Computed values

Compound; Space group; System; Functional; Remark; Result
LuBiC3N6; R3; -1% biaxial strain in the (0001) plane; HSE06; -; average electron effective mass 1.09 m_e
MnV₂O₅ (manganese vanadium oxide); Cmcm, No. 63; -; r²SCAN+U; -; "per-atom electron population of the occupied Mn(3d) states 5.1; DOS-weighted average of E − E_VBM over occupied Mn 3d states -2.68 eV; per-atom electron population of the occupied V(3d) states 2.9; DOS-weighted average of E − E_VBM over occupied V 3d states -3.54 eV; per-atom electron population of the occupied O(2p) states 5.0; DOS-weighted average of E − E_VBM over occupied O 2p states -4.22 eV"
CoAuSe2; R-3m; -; r2SCAN; -; "ħω_p 0.38 eV; RMS Fermi velocity 1.75 ×10⁵ m/s; figure of merit ρ_0λ 646 ×10⁻¹⁶ Ω m²; minimum plasma frequency 0.35 eV; largest intraband plasma frequency 0.43 eV; resistivity–mean free path product along the best axis 529 ×10⁻¹⁶ Ω m²"
Cu₃VS₃Se; R3m, No. 160; +0.75% axial strain in the [11-20] direction; r2SCAN; -; static k value 7
Y2Au4ZnSi3; P-4m2; -; r2SCAN; -; DOS at E_F with SOC 0.28 per eV per atom
Zn2Ga6Al; R3; -; r2SCAN; -; "hyperbolic window width 0.00 eV; mean ε2 over 800–2500 nm (interband only, no Drude term) 111"
MgHgBeS3; Imm2; -4.5% biaxial strain in the (001) plane, other dimensions held; PBEsol; -; "strain energy 39.99 meV atom⁻¹; mean biaxial stress (tension positive) -7.721 GPa"
NbPdS₂ (niobium palladium sulfide); P6₃/mmc, No. 194; -; r2SCAN; -; calculated E_gap 0.0 eV
Ba-Au-In compound Ba₂AuIn₂; Amm2, No. 38; -; r2SCAN; -; g(E_F) 0.58 per eV per atom
CsSm₂CuSe₄ (cesium samarium copper selenide); Cmcm, No. 63; -; r²SCAN+rVV10; -; "G 27.3 GPa; Young's modulus E 69.3 GPa; Poisson ratio (ν) 0.27; D_calc 6.06 g/cc; modulus of hydrostatic compression 50.3 GPa; universal anisotropy 0.39"
1L-SnS₂/1L-PtSe₂; -; -; r²SCAN+rVV10; -; "interfacial binding energy (E_b) 13.3 meV Å⁻²; interlayer separation 3.44 Å; interface dipole -0.0365 eV"
Sc₃Sb₂Te; I4/mmm, No. 139; -; r2SCAN; -; B_0 69 GPa
ordered YIn₀.₈Al₀.₂; P4/mmm, No. 123; -; r2SCAN; metallic, and in good metals electrons carry most of the heat; "bulk modulus divided by modulus of rigidity 2.58; longitudinal elastic wave velocity (v_l) 3.98 km/s; shear-wave speed c_s 2.01 km/s; average sound velocity 2.26 km/s; Debye temp. 227 K; κ_L,min 0.51 W m-1 K-1"
Cu2CdSiSe3S; Cm; N on Se's site, site 4b at 0.13 0.22 0.75; r²SCAN with HSE06 band edges; further charges may be stable; "number of unpaired electrons (q = 0) 1; number of unpaired electrons (q = -1) 0.00"
LiBrF₄; I-4, No. 82; -; r²SCAN shifted to the HSE06 gap; -; "static refractive index n(0) 1.61; ε_inf 2.60; refractive index n (λ = 589 nm) 1.64; birefringence in the long-wavelength limit 0.396; double refraction for 589 nm light 0.425; constringence 34"
amorphous Si₉H (density 2.382 g/cm³); -; -; r²SCAN+rVV10; "a learned potential made the glass; this method failed its lab check; its conductivities tend to be low"; Allen–Feldman thermal conductivity κ_AF at T = 600 K 0.768 W m-1 K-1